compound  theory  total spin moment [μB/formula unit]
Ti3GeC2 MAX phase  revPBE  0.00